DFT results

crystal & space group & functional & spectral width of the indefinite-permittivity range [eV] & ⟨ε$_2$^inter⟩ (800–2500 nm) \\
\hline
Ba2Pd6BP & R-3m & r2SCAN & 0.00 & 26 \\